Calculations on CuNb3 (space group P4/nmm) with PET-OMat-S (machine-learned potential) yield a cell volume V (Z = 2) of 135.1 Å³ and a volume per atom of 16.88 Å³. Calculations on AlMnLa2O6 (space group P4/mmm) with GGA-PBEsol yield a unit-cell volume (10 atoms) of 110.2 Å³ and a volume per atom of 11.02 Å³. Calculations on Ti2PbSnO6 (space group Amm2) with r²SCAN yield a conventional cell volume of 253.0 Å³ and a number of formula units Z of 2. Calculations on ZrScAgS4 (space group Imma) with r²SCAN yield a cell volume V of 618.8 Å³ and a number of formula units Z of 4. Calculations on La4RuAg (space group F-43m) with r²SCAN yield a conventional cell volume of 2791 Å³ and a number of atoms in the cell of 96. With GFN1-xTB (tight binding), we obtain for AlGa2In2P5 (space group Imm2) a volume of the unit cell (20 atoms) of 468.7 Å³. With r²SCAN, we obtain for U4C2N (space group R-3m) a volume of the conventional unit cell (hexagonal axes) of 328.9 Å³ and a number of atoms in the cell of 21. Calculations on Ti3ZrC4 (space group P-6m2) with GGA-PBEsol yield a cell volume of 84.45 Å³ and a number of atoms in the cell of 8. Calculations on BiPdLi (space group I4mm) with r²SCAN+rVV10 yield a conventional cell volume of 110.0 Å³ and a number of formula units Z of 2. With HSE03, we obtain for CuAuZr2 (space group Cmmm) a volume of the unit cell of 149.3 Å³ and a number of atoms in the cell of 8. With PET-OMat-S (machine-learned potential), we obtain for SnCuSr (space group P4/nmm) a cell volume of 158.4 Å³ and a number of formula units Z of 2. Calculations on VKBr6 (space group R-3) with r²SCAN+rVV10 yield a unit cell volume (hexagonal axes) of 687.4 Å³, a number of formula units Z of 3 and a volume per atom of 28.64 Å³.